[hybrid DFT (HSE06)] PbGe2 in Imm2, on the lattice of SnGe2: calculated band gap = 0.00 eV